First-principles data

compound  symmetry  case  method  remark  result
BeP2 (beryllium diphosphide)  P4_12_12, No. 92  T = 300 K  DFT (r2SCAN)  -  phononic part of the thermal conductivity 60 W m⁻¹ K⁻¹; lattice thermal conductivity without isotope scattering 60 W m⁻¹ K⁻¹; lattice thermal conductivity at a grain size of 100 nm 16 W m⁻¹ K⁻¹; thermal diffusivity of the lattice 32 mm²/s; CV per unit volume 1.86 MJ/(m³ K); heat-capacity-weighted anharmonic linewidth (% of frequency) 0.27
BaGeB2O6  R-3, No. 148  T = 600 K  DFT (r2SCAN)  -  κL along a 4.1 W m⁻¹ K⁻¹; phonon thermal conductivity along b 4.1 W m⁻¹ K⁻¹; c-axis lattice thermal conductivity 1.6 W m⁻¹ K⁻¹
CrMnZnS4  Imma, No. 74  T = 300 K  DFT (r2SCAN)  metallic, and in good metals electrons carry most of the heat; the lattice part leaves out scattering by electrons, so may be too high  phononic part of the thermal conductivity 9.7 W m⁻¹ K⁻¹; lattice thermal conductivity without isotope scattering 9.7 W m⁻¹ K⁻¹; lattice thermal conductivity at a grain size of 100 nm 4.7 W m⁻¹ K⁻¹; thermal diffusivity of the lattice 4.7 mm²/s; CV per unit volume 2.05 MJ/(m³ K); heat-capacity-weighted anharmonic linewidth (% of frequency) 1.5
BiYBa2O6  C2/m, No. 12  T = 300 K  DFT (r2SCAN)  -  κL along a 1.5 W m⁻¹ K⁻¹; phonon thermal conductivity along b 1.7 W m⁻¹ K⁻¹; c-axis lattice thermal conductivity 1.8 W m⁻¹ K⁻¹